DFT results

strontium nickel oxide (SrNiO₃) [No. 12], (201̄) facet, spin-unpolarized; r2SCAN+U+rVV10 (remark: may be polar); surface energy per unit area: 1.58 J m-2
double perovskite Ca₂FeSbO₆, (113̄) facet; r2SCAN+U; surface energy per unit area: 1.39 J m-2
intermetallic ScPtAgIn [No. 216], (110) facet, 9.3-Å-thick slab; HSE06 hybrid DFT (remark: doubtful: it includes the strain energy of another functional's geometry); surface energy per unit area: 1.13 J m-2
intermetallic Zr₆PtSn [No. 200], (100) facet; r2SCAN meta-GGA; surface energy per unit area: 1.71 J m-2
CsCl-type PdIn, (221) facet; r2SCAN meta-GGA; surface energy per unit area: 1.03 J m-2
intermetallic Mg₂Ag₂In [No. 127], (100) facet, 11.3-Å-thick slab; r2SCAN meta-GGA; surface energy per unit area: 0.88 J m-2
Ba₃GeI₂ [No. 12], (131) facet; r2SCAN meta-GGA; surface energy per unit area: 0.29 J m-2
calcium gold aluminum germanide (CaAuAl₄Ge₂) [No. 166], (101̄4) facet, outermost layer Al, subsurface Al and Ge; r2SCAN meta-GGA; surface energy per unit area: 0.88 J m-2
niobium platinum silicide (NbPtSi) [No. 62], (001) facet, outermost layer Nb, subsurface Si; r2SCAN meta-GGA; surface energy per unit area: 2.32 J m-2
BaLa₃MgAlO₈ [No. 38], (110) facet; r2SCAN meta-GGA; surface energy per unit area: 1.11 J m-2
intermetallic Ta₈Ru [No. 139], (110) facet, 13.8-Å-thick slab; PET-OMAD-S (machine-learned potential); surface energy per unit area: 2.77 J m-2
chromium aluminum germanide (CrAlGe) [No. 43], (010) facet; r2SCAN meta-GGA; surface energy per unit area: 0.99 J m-2
intermetallic Fe₅PtPdNi₃ [No. 99], (110) facet, 7.3-Å-thick slab; HSE06 hybrid DFT (remark: doubtful: it includes the strain energy of another functional's geometry); surface energy per unit area: 1.93 J m-2
Mn5Si3-type Cr₅Si₃, (0001) facet; r2SCAN meta-GGA; surface energy per unit area: 1.87 J m-2
MnFe2O4 [Imma], (100) surface; r2SCAN+U; surface energy per unit area: 1.24 J m-2
VTc2Sb [Fm-3m], (100) surface; r2SCAN+rVV10; surface energy per unit area: 2.55 J m-2
Ba8Mn8O21 [C2], (11-3) surface; r2SCAN meta-GGA (remark: may be polar); surface energy per unit area: 1.09 J m-2
potassium copper zirconium selenide (KCuZrSe₃) [No. 63], (011) facet; r2SCAN meta-GGA; surface energy per unit area: 0.39 J m-2
HoCuSi [P63/mmc], (0001) surface, ending in half a plane of Ho over CuSi; r2SCAN meta-GGA; surface energy per unit area: 1.73 J m-2
vanadium nitride (VN) [No. 194], (0001) facet; r2SCAN meta-GGA; surface energy per unit area: 1.20 J m-2
tantalum cobalt aluminum germanide (Ta₁₀Co₁₀AlGe₉) [No. 81], (211) facet, spin-unpolarized; r2SCAN meta-GGA; surface energy per unit area: 2.45 J m-2
intermetallic CaZr₂Ir₂ [No. 139], (001) facet; r2SCAN meta-GGA; surface energy per unit area: 1.29 J m-2
C40 TaSi2 [P6422], (11-21) surface; r2SCAN meta-GGA; surface energy per unit area: 2.10 J m-2
intermetallic Fe₃Ni [No. 225], (331) facet; r2SCAN meta-GGA; surface energy per unit area: 2.50 J m-2
Pb5Zr5O14 [P1], (100) surface; r2SCAN+U+rVV10 (remark: may be polar); surface energy per unit area: 1.14 J m-2
strontium niobium oxide (SrNbO₃) [No. 62], (121) facet; r2SCAN meta-GGA; surface energy per unit area: 1.47 J m-2
magnesium cadmium zinc sulfide (Mg₂CdZnS₄) [No. 121], (102) facet, outermost layer Mg₂CdZnS₄, subsurface Mg₂CdZnS₄; r2SCAN meta-GGA; surface energy per unit area: 0.59 J m-2
MgGaAs [C2], (001) surface, 15.0 Å film; r2SCAN+D3(BJ)-ATM+SOC (remark: doubtful: it includes the strain energy of another functional's geometry); surface energy per unit area: 0.47 J m-2
CsRbTlAsTe₃ [No. 198], (310) facet; r2SCAN+rVV10; surface energy per unit area: 0.28 J m-2
CaMgGe2O6 [C2/c], (22-1) surface; r2SCAN meta-GGA; surface energy per unit area: 1.07 J m-2
magnesium beryllium nitride (MgBe₂N₂) [No. 194], (101̄0) facet; r2SCAN meta-GGA; surface energy per unit area: 1.42 J m-2
Ti₇GeO₁₆ [No. 47], (332) facet; r2SCAN meta-GGA; surface energy per unit area: 1.12 J m-2